Calculated properties

Calculations on a-(Al2O3)0.29(SrO)0.426(HfO2)0.284 with r²SCAN+rVV10 (remark: a learned potential made the glass; this method failed its lab check; its conductivities tend to be low) yield a thermal conductivity (Allen-Feldman, 100 K) of 0.366 W m-1 K-1, a thermal conductivity (Allen-Feldman, 150 K) of 0.496 W m-1 K-1, a thermal conductivity (Allen-Feldman, 200 K) of 0.589 W m-1 K-1, a thermal conductivity (Allen-Feldman, 250 K) of 0.655 W m-1 K-1, a thermal conductivity (Allen-Feldman, 400 K) of 0.765 W m-1 K-1 and a thermal conductivity (Allen-Feldman, 500 K) of 0.801 W m-1 K-1. With r²SCAN+rVV10, we obtain for amorphous Si83Al17 oxide (remark: a learned potential made the glass; this method failed its lab check; its conductivities tend to be low) a thermal conductivity (Allen-Feldman, 100 K) of 0.444 W m-1 K-1, a thermal conductivity (Allen-Feldman, 150 K) of 0.623 W m-1 K-1, a thermal conductivity (Allen-Feldman, 200 K) of 0.749 W m-1 K-1, a thermal conductivity (Allen-Feldman, 250 K) of 0.841 W m-1 K-1, a thermal conductivity (Allen-Feldman, 400 K) of 1.01 W m-1 K-1 and a thermal conductivity (Allen-Feldman, 500 K) of 1.07 W m-1 K-1. With r²SCAN+rVV10, we obtain for a-(Ga2O3)0.429(SnO2)0.571 (remark: a learned potential made the glass; this method failed its lab check; its conductivities tend to be low) a thermal conductivity (Allen-Feldman, 600 K) of 0.976 W m-1 K-1. With r²SCAN+rVV10, we obtain for a-Sb32Se63S5 (at.%) (remark: a learned potential made the glass; this method failed its lab check; its conductivities tend to be low) a thermal conductivity (Allen-Feldman, 100 K) of 0.152 W m-1 K-1, a thermal conductivity (Allen-Feldman, 150 K) of 0.161 W m-1 K-1, a thermal conductivity (Allen-Feldman, 200 K) of 0.165 W m-1 K-1, a thermal conductivity (Allen-Feldman, 250 K) of 0.167 W m-1 K-1, a thermal conductivity (Allen-Feldman, 400 K) of 0.169 W m-1 K-1 and a thermal conductivity (Allen-Feldman, 500 K) of 0.169 W m-1 K-1. Calculations on a-Ge21As46Se33 (at.%) with r²SCAN+rVV10 (remark: a learned potential made the glass; this method failed its lab check; its conductivities tend to be low) yield a thermal conductivity (Allen-Feldman, 600 K) of 0.159 W m-1 K-1. Calculations on amorphous Sb43Si19Se28Te10 with r²SCAN+rVV10 (remark: a learned potential made the glass; this method failed its lab check; its conductivities tend to be low) yield a thermal conductivity (Allen-Feldman, 100 K) of 0.125 W m-1 K-1, a thermal conductivity (Allen-Feldman, 150 K) of 0.130 W m-1 K-1, a thermal conductivity (Allen-Feldman, 200 K) of 0.133 W m-1 K-1, a thermal conductivity (Allen-Feldman, 250 K) of 0.134 W m-1 K-1, a thermal conductivity (Allen-Feldman, 400 K) of 0.136 W m-1 K-1 and a thermal conductivity (Allen-Feldman, 500 K) of 0.136 W m-1 K-1. Calculations on a-(SnO2)0.633(In2O3)0.111(SiO2)0.156(ZnO)0.1 with r²SCAN+rVV10 (remark: a learned potential made the glass; this method failed its lab check; its conductivities tend to be low) yield a thermal conductivity (Allen-Feldman, 100 K) of 0.412 W m-1 K-1, a thermal conductivity (Allen-Feldman, 150 K) of 0.539 W m-1 K-1, a thermal conductivity (Allen-Feldman, 200 K) of 0.625 W m-1 K-1, a thermal conductivity (Allen-Feldman, 250 K) of 0.684 W m-1 K-1, a thermal conductivity (Allen-Feldman, 400 K) of 0.777 W m-1 K-1 and a thermal conductivity (Allen-Feldman, 500 K) of 0.805 W m-1 K-1. Calculations on a-C34Si30N19H17 (ρ = 2.119 g/cm³) with r²SCAN+rVV10 (remark: a learned potential made the glass; this method failed its lab check; its conductivities tend to be low) yield a thermal conductivity (Allen-Feldman, 100 K) of 0.351 W m-1 K-1, a thermal conductivity (Allen-Feldman, 150 K) of 0.532 W m-1 K-1, a thermal conductivity (Allen-Feldman, 200 K) of 0.663 W m-1 K-1, a thermal conductivity (Allen-Feldman, 250 K) of 0.756 W m-1 K-1, a thermal conductivity (Allen-Feldman, 400 K) of 0.906 W m-1 K-1 and a thermal conductivity (Allen-Feldman, 500 K) of 0.953 W m-1 K-1. Calculations on a-Ge19Si22As7Se52 (at.%) with r²SCAN+rVV10 (remark: a learned potential made the glass; this method failed its lab check; its conductivities tend to be low) yield a thermal conductivity (Allen-Feldman, 600 K) of 0.178 W m-1 K-1. Calculations on a-SiO0.76N0.83 with r²SCAN+rVV10 (remark: a learned potential made the glass; this method failed its lab check; its conductivities tend to be low) yield a thermal conductivity (Allen-Feldman, 100 K) of 0.465 W m-1 K-1, a thermal conductivity (Allen-Feldman, 150 K) of 0.724 W m-1 K-1, a thermal conductivity (Allen-Feldman, 200 K) of 0.919 W m-1 K-1, a thermal conductivity (Allen-Feldman, 250 K) of 1.07 W m-1 K-1, a thermal conductivity (Allen-Feldman, 400 K) of 1.34 W m-1 K-1 and a thermal conductivity (Allen-Feldman, 500 K) of 1.43 W m-1 K-1. With r²SCAN+rVV10, we obtain for amorphous Zr42Hf25Ti25Ta8 oxide (remark: a learned potential made the glass; this method failed its lab check; its conductivities tend to be low) a thermal conductivity (Allen-Feldman, 100 K) of 0.415 W m-1 K-1, a thermal conductivity (Allen-Feldman, 150 K) of 0.595 W m-1 K-1, a thermal conductivity (Allen-Feldman, 200 K) of 0.730 W m-1 K-1, a thermal conductivity (Allen-Feldman, 250 K) of 0.828 W m-1 K-1, a thermal conductivity (Allen-Feldman, 400 K) of 0.987 W m-1 K-1 and a thermal conductivity (Allen-Feldman, 500 K) of 1.04 W m-1 K-1. Calculations on a-(Al2O3)0.439(ZrO2)0.36(TiO2)0.201 with r²SCAN+rVV10 (remark: a learned potential made the glass; this method failed its lab check; its conductivities tend to be low) yield a thermal conductivity (Allen-Feldman, 100 K) of 0.487 W m-1 K-1, a thermal conductivity (Allen-Feldman, 150 K) of 0.744 W m-1 K-1, a thermal conductivity (Allen-Feldman, 200 K) of 0.942 W m-1 K-1, a thermal conductivity (Allen-Feldman, 250 K) of 1.09 W m-1 K-1, a thermal conductivity (Allen-Feldman, 400 K) of 1.33 W m-1 K-1 and a thermal conductivity (Allen-Feldman, 500 K) of 1.41 W m-1 K-1. Calculations on a-Se70Ga30 with r²SCAN+rVV10 (remark: a learned potential made the glass; this method failed its lab check; its conductivities tend to be low) yield a thermal conductivity (Allen-Feldman, 600 K) of 0.177 W m-1 K-1. Calculations on a-Al2O3–Y2O3 (62 mol% Al2O3, 38 mol% Y2O3) with r²SCAN+rVV10 (remark: a learned potential made the glass; this method failed its lab check; its conductivities tend to be low) yield a thermal conductivity (Allen-Feldman, 600 K) of 1.23 W m-1 K-1. Calculations on amorphous Ge34S36Te30 with r²SCAN+rVV10 (remark: a learned potential made the glass; this method failed its lab check; its conductivities tend to be low) yield a thermal conductivity (Allen-Feldman, 100 K) of 0.131 W m-1 K-1, a thermal conductivity (Allen-Feldman, 150 K) of 0.141 W m-1 K-1, a thermal conductivity (Allen-Feldman, 200 K) of 0.145 W m-1 K-1, a thermal conductivity (Allen-Feldman, 250 K) of 0.148 W m-1 K-1, a thermal conductivity (Allen-Feldman, 400 K) of 0.151 W m-1 K-1 and a thermal conductivity (Allen-Feldman, 500 K) of 0.151 W m-1 K-1. With r²SCAN+rVV10, we obtain for amorphous Al77Hf17Sr6 oxynitride with 7% N (remark: a learned potential made the glass; this method failed its lab check; its conductivities tend to be low) a thermal conductivity (Allen-Feldman, 100 K) of 0.403 W m-1 K-1, a thermal conductivity (Allen-Feldman, 150 K) of 0.627 W m-1 K-1, a thermal conductivity (Allen-Feldman, 200 K) of 0.802 W m-1 K-1, a thermal conductivity (Allen-Feldman, 250 K) of 0.933 W m-1 K-1, a thermal conductivity (Allen-Feldman, 400 K) of 1.16 W m-1 K-1 and a thermal conductivity (Allen-Feldman, 500 K) of 1.23 W m-1 K-1. Calculations on a-Ge47S53 (at.%) with r²SCAN+rVV10 (remark: a learned potential made the glass; this method failed its lab check; its conductivities tend to be low) yield a thermal conductivity (Allen-Feldman, 100 K) of 0.202 W m-1 K-1, a thermal conductivity (Allen-Feldman, 150 K) of 0.227 W m-1 K-1, a thermal conductivity (Allen-Feldman, 200 K) of 0.240 W m-1 K-1, a thermal conductivity (Allen-Feldman, 250 K) of 0.247 W m-1 K-1, a thermal conductivity (Allen-Feldman, 400 K) of 0.256 W m-1 K-1 and a thermal conductivity (Allen-Feldman, 500 K) of 0.258 W m-1 K-1. With r²SCAN+rVV10, we obtain for a-(TiO2)0.444(ZrO2)0.386(Nb2O5)0.17 (remark: a learned potential made the glass; this method failed its lab check; its conductivities tend to be low) a thermal conductivity (Allen-Feldman, 600 K) of 1.21 W m-1 K-1. With r²SCAN+rVV10, we obtain for amorphous Zr67Sc21Hf12 oxynitride with 49% N (remark: a learned potential made the glass; this method failed its lab check; its conductivities tend to be low) a thermal conductivity (Allen-Feldman, 100 K) of 0.468 W m-1 K-1, a thermal conductivity (Allen-Feldman, 150 K) of 0.659 W m-1 K-1, a thermal conductivity (Allen-Feldman, 200 K) of 0.796 W m-1 K-1, a thermal conductivity (Allen-Feldman, 250 K) of 0.891 W m-1 K-1, a thermal conductivity (Allen-Feldman, 400 K) of 1.04 W m-1 K-1 and a thermal conductivity (Allen-Feldman, 500 K) of 1.08 W m-1 K-1. With r²SCAN+rVV10, we obtain for amorphous Si at 2.378 g/cm³ (remark: a learned potential made the glass; this method failed its lab check; its conductivities tend to be low) a thermal conductivity (Allen-Feldman, 100 K) of 0.542 W m-1 K-1, a thermal conductivity (Allen-Feldman, 150 K) of 0.724 W m-1 K-1, a thermal conductivity (Allen-Feldman, 200 K) of 0.826 W m-1 K-1, a thermal conductivity (Allen-Feldman, 250 K) of 0.887 W m-1 K-1, a thermal conductivity (Allen-Feldman, 400 K) of 0.966 W m-1 K-1 and a thermal conductivity (Allen-Feldman, 500 K) of 0.986 W m-1 K-1. With r²SCAN+rVV10, we obtain for a-Ga11Te89 (at.%) (remark: a learned potential made the glass; this method failed its lab check; its conductivities tend to be low) a thermal conductivity (Allen-Feldman, 100 K) of 0.124 W m-1 K-1, a thermal conductivity (Allen-Feldman, 150 K) of 0.128 W m-1 K-1, a thermal conductivity (Allen-Feldman, 200 K) of 0.129 W m-1 K-1, a thermal conductivity (Allen-Feldman, 250 K) of 0.130 W m-1 K-1, a thermal conductivity (Allen-Feldman, 400 K) of 0.131 W m-1 K-1 and a thermal conductivity (Allen-Feldman, 500 K) of 0.131 W m-1 K-1. With r²SCAN+rVV10, we obtain for a-Al2O3–SiO2 (72.4 mol% Al2O3, 27.6 mol% SiO2) (remark: a learned potential made the glass; this method failed its lab check; its conductivities tend to be low) a thermal conductivity (Allen-Feldman, 100 K) of 0.527 W m-1 K-1, a thermal conductivity (Allen-Feldman, 150 K) of 0.830 W m-1 K-1, a thermal conductivity (Allen-Feldman, 200 K) of 1.06 W m-1 K-1, a thermal conductivity (Allen-Feldman, 250 K) of 1.23 W m-1 K-1, a thermal conductivity (Allen-Feldman, 400 K) of 1.53 W m-1 K-1 and a thermal conductivity (Allen-Feldman, 500 K) of 1.62 W m-1 K-1. Calculations on amorphous La36Ge9Te55 oxide with r²SCAN+rVV10 (remark: a learned potential made the glass; this method failed its lab check; its conductivities tend to be low) yield a thermal conductivity (Allen-Feldman, 100 K) of 0.305 W m-1 K-1, a thermal conductivity (Allen-Feldman, 150 K) of 0.378 W m-1 K-1, a thermal conductivity (Allen-Feldman, 200 K) of 0.426 W m-1 K-1, a thermal conductivity (Allen-Feldman, 250 K) of 0.459 W m-1 K-1, a thermal conductivity (Allen-Feldman, 400 K) of 0.512 W m-1 K-1 and a thermal conductivity (Allen-Feldman, 500 K) of 0.529 W m-1 K-1. Calculations on a-Ge15Sb18Se67 (at.%) with r²SCAN+rVV10 (remark: a learned potential made the glass; this method failed its lab check; its conductivities tend to be low) yield a thermal conductivity (Allen-Feldman, 600 K) of 0.145 W m-1 K-1.